Within hybrid DFT (HSE06), CdO [Fm-3m] is found to have a Debye temperature of 362 K. In experiments on it, the Debye temperature is 415 K (cubic).